Crystal & Symmetry & System & Theory & Mean density of states in a window of roughly ±0.4 eV centred on E$_{F}$ [states/eV per atom] \\
\hline
TaB$_{2}$ & P-3m1 & gallium incorporated on the tantalum sublattice, 1 of 18 replaced & r2SCAN+rVV10 & 0.305 \\